Computed values

DFT-PBE run on GaAs finished: volume of the conventional unit cell (Z = 4) = 190.2 Å³, volume per atom = 23.77 Å³
DFT-r2SCAN run on Co5PdPt2 in I4/mmm, no. 139 finished: volume of the conventional unit cell (16 atoms) = 203.2 Å³
DFT-r2SCAN run on δ-NiIn in Pm-3m, no. 221 finished: volume of the conventional unit cell (2 atoms) = 30.20 Å³
DFT-r2SCAN run on ScHgIn in P6_3/mmc, no. 194 finished: volume of the conventional unit cell = 131.9 Å³, number of formula units Z = 2
PET-OMAD-S (machine-learned potential) run on MgHg3Se4 in R3m, no. 160 finished: volume of the conventional unit cell (hexagonal axes) = 675.2 Å³, number of atoms in the cell = 24, volume per atom = 28.13 Å³
DFT (LDA) run on CoNi3Si8 in C2/m, no. 12 finished: volume of the conventional unit cell = 298.6 Å³, number of formula units Z = 2
r2SCAN+rVV10 run on Ac4CoCl5 in Immm, no. 71 finished: volume of the conventional unit cell (Z = 2) = 626.6 Å³
r2SCAN+rVV10 run on Mg3Pd4Bi in Im-3m, no. 229 finished: volume of the conventional unit cell = 269.0 Å³, number of atoms in the cell = 16
PET-OMat-S (machine-learned potential) run on V4N3 in I4/mmm, no. 139 finished: volume of the conventional unit cell (14 atoms) = 134.4 Å³
SevenNet-0+D3(BJ) (machine-learned potential) run on NaInRuH6 in P312, no. 149 finished: volume of the conventional unit cell (9 atoms) = 95.73 Å³, volume per atom = 10.64 Å³
PBE+D3(BJ) run on InGaSe2 in R3m, no. 160 finished: volume of the conventional unit cell (hexagonal axes) = 320.7 Å³, number of formula units Z = 3
SevenNet-l3i5 (machine-learned potential) run on Cs4RhO4 in C2/m finished: volume of the conventional unit cell = 458.2 Å³, number of formula units Z = 2